[r²SCAN] BHf5In3 (P63/mcm): per-atom electron population of the occupied Hf(5d) states = 3.0, centre of gravity of the occupied Hf 5d states with respect to the Fermi energy = -1.88 eV, per-atom electron population of the occupied In(5s) states = 1.1, centre of gravity of the occupied In 5s states with respect to the Fermi energy = -5.99 eV, per-atom electron population of the occupied In(5p) states = 2.4, centre of gravity of the occupied In 5p states with respect to the Fermi energy = -2.28 eV